VNiP (space group Pnma) / r2SCAN meta-GGA / distance to the convex hull: 0.0 meV/atom / cohesive energy of the solid: 5.07 eV per atom / Fermi-level density of states: 0.50 per eV per atom / bare linear specific-heat coefficient γ_b: 3.51 mJ/(mol K²) / density: 6.67 g/cc